{"compound": "Cr₃HfV₂Te₆", "space_group": "#162", "method": "r²SCAN with spin-orbit coupling, self-consistent", "magnetic anisotropy energy density K calculated self-consistently with r²SCAN [MJ/m³]": -0.95, "MAE per magnetic atom (r2SCAN, self-consistent) [meV]": -0.335}
{"compound": "FeIrGa", "space_group": "Pnma", "method": "r²SCAN with spin-orbit coupling, self-consistent", "magnetic anisotropy energy density K calculated self-consistently with r²SCAN [MJ/m³]": 5.80, "MAE per magnetic atom (r2SCAN, self-consistent) [meV]": 1.464}